## Si₂GeC in P4̄m2
LDA results
unit cell volume (Z = 1): 58.03 Å³